DFT results

## monoclinic BaMn2O4 (P21/m), at 300 K
r2SCAN+U results
lattice thermal conductivity: 5.9 W m⁻¹ K⁻¹
isotopically pure lattice thermal conductivity: 5.9 W m⁻¹ K⁻¹
κL at 100 nm grain size: 4.8 W m⁻¹ K⁻¹
lattice thermal diffusivity: 2.5 mm²/s
volumetric specific heat at constant volume: 2.37 MJ/(m³ K)
heat-capacity-weighted anharmonic phonon linewidth as a percentage of frequency: 2.7

## orthorhombic KNb8O14 (Pbam)
r2SCAN results
electric field gradient Vzz at K: -0.82 ×10²¹ V/m²
EFG asymmetry parameter η at the K site: 0.28
K quadrupolar coupling constant CQ (absolute value): 1.20 MHz
highest K NQR frequency: 0.608 MHz

## monoclinic MnNpCl5 (C2/c)
r2SCAN+U results
ΔEf: -2.00 eV atom⁻¹

## hexagonal Bi2Ge3O9 (P63/m)
r2SCAN + spin-orbit coupling results
bandgap (r2SCAN, SOC included): 3.56 eV

## monoclinic NbNi2Pt2 (C2/c)
r2SCAN results
mean atoms-in-molecules (AIM) charge on Nb: 1.52 e
mean atoms-in-molecules (AIM) charge on Ni: 0.00 e
mean atoms-in-molecules (AIM) charge on Pt: -0.76 e

## rhombohedral Bi2S3 (R-3c)
r2SCAN + spin-orbit coupling results
remark: The undoped crystal's own electrons and holes change the coefficient by 10 μV/K or more up to 10¹⁸ per cm³ at 600 K and up to 10¹⁹ at 900 K, and the second set's often at heavier doping and lower temperature too. Those values hang on the gap, and on giving electrons and holes the same relaxation time. r2SCAN usually makes a gap too narrow. HSE06 gives these bands a gap of 0.86 eV
conductivity-to-relaxation-time ratio (undoped, a direction, 600 K): 0.021 ×10¹⁸ per Ω m s
conductivity-to-relaxation-time ratio (undoped, a direction, 900 K): 0.29 ×10¹⁸ per Ω m s
intrinsic σ/τ along c at 600 K: 0.011 ×10¹⁸ per Ω m s
intrinsic σ/τ along c at 900 K: 0.15 ×10¹⁸ per Ω m s

## hexagonal AlZr4N3 (P63/mmc), (10-10) facet
r2SCAN results
surface formation energy: 1.78 J/m2

## Ti7TaC8 (Fm-3m)
PBEsol + spin-orbit coupling results
phonon cutoff energy: 97 meV

## pentaniobium trisilicide on a gallium nitride (000-1) substrate
r2SCAN results
interfacial energy σ: 1.84 J/m2

## monoclinic Ni3RhSi4 (Pm)
r2SCAN results
unscreened free-carrier plasma energy ħω_p: 4.28 eV
smallest eigenvalue of the unscreened plasma frequency tensor: 2.99 eV
position of the lowest plasmon resonance: 20.77 eV
solar absorptance at zero transmittance: 49 %
daylight transmittance of a 10 nm film: 24 %
width of the hyperbolic frequency range: 0.00 eV

## Cu3Sn2Pb (R32)
PET-OMat-S (machine-learned potential) results
wavenumber of the lowest-lying optical phonon at the Brillouin zone centre (negative if imaginary): 59.72 cm-1

## tetragonal CaHI (P4/nmm), ultrathin sheet, 3 layers
PBEsol+D3(BJ) results
surface electron affinity (EA): 2.96 eV

## Rh2FeSn (I4/mmm)
r2SCAN results
orbital-resolved DOS at EF for Rh 4d (eV⁻¹ per Rh atom): 0.23
orbital-resolved DOS at EF for Fe 3d (eV⁻¹ per Fe atom): 0.29
orbital-resolved DOS at EF for Sn 5s (eV⁻¹ per Sn atom): 0.022
orbital-resolved DOS at EF for Sn 5p (eV⁻¹ per Sn atom): 0.16

## orthorhombic SrCaZnBi2 (Cmc21)
r2SCAN and r2SCAN+rVV10 results
optical permittivity ε_opt: 13.8
ε_ion: 7.50
RI: 3.72
linear birefringence: 0.164
normal-incidence reflectivity from ε∞: 0.332
electronic polarizability volume: 29.8 Å³ per formula unit

## rhombohedral ordered Mg0.2Hg0.6Zn0.2Te (R3m), at 4.5 GPa
r2SCAN results
remark: without LO-TO splitting
maximum zone-center phonon frequency (no LO-TO splitting): 301 cm-1

## RuIr8, (110) film, about 12 Å thick ({100} on the underlying cubic axes)
PBEsol results
electron work function: 5.61 eV